Calculations on Cs2PtI2Cl4 (I4/mmm) with r²SCAN+rVV10 yield an average Bader charge of Cs of 0.87 e, an average Bader charge of Pt of 0.65 e, an average Bader charge of I of -0.12 e and an average Bader charge of Cl of -0.54 e. Calculations on BaScZn4 (P6/mmm) with DFT (r2SCAN) yield an average Bader charge of Ba of 1.22 e, an average Bader charge of Sc of 1.51 e and an average Bader charge of Zn of -0.68 e. Calculations on SrPd2GeSi (P4/nmm) with DFT (r2SCAN) yield an average Bader charge of Sr of 1.40 e, an average Bader charge of Pd of -0.82 e, an average Bader charge of Ge of -0.03 e and an average Bader charge of Si of 0.27 e. Calculations on La2Zn2In3 (Cmcm) with DFT (r2SCAN) yield an average Bader charge of La of 1.40 e, an average Bader charge of Zn of -0.28 e and an average Bader charge of In of -0.75 e. With DFT (r2SCAN), we obtain for CuNiTe (F-43m) an average Bader charge of Cu of 0.22 e, an average Bader charge of Ni of -0.10 e and an average Bader charge of Te of -0.12 e. With r²SCAN+rVV10, we obtain for YPTeS3 (P-1) an average Bader charge of Y of 2.00 e, an average Bader charge of P of 0.98 e, an average Bader charge of Te of -0.22 e and an average Bader charge of S of -0.92 e. With r²SCAN+rVV10, we obtain for Cs4K2BiP (P-6m2) an average Bader charge of Cs of 0.61 e, an average Bader charge of K of 0.70 e, an average Bader charge of Bi of -1.88 e and an average Bader charge of P of -1.96 e. Calculations on Yb4Ge3O9F6 (Cmcm) with DFT (r2SCAN) yield an average Bader charge of Yb of 2.30 e, an average Bader charge of Ge of 2.51 e, an average Bader charge of O of -1.33 e and an average Bader charge of F of -0.80 e.